At the the Boltzmann equation for a metal (r2SCAN, scaled by Ziman's formula, with PBEsol's spin-orbit correction) level, AlTa₂TiC₂ (#194) shows a r2SCAN Ziman electron-phonon resistivity at 77 K, SOC-corrected where applicable of 2.09 micro-ohm cm. According to the Boltzmann equation for a metal (r2SCAN, scaled by Ziman's formula, with PBEsol's spin-orbit correction), Lu₄As₃Se (#65) (spin-orbit: if heavy) has a r2SCAN Ziman electron-phonon resistivity at 77 K, SOC-corrected where applicable of 2.69 micro-ohm cm.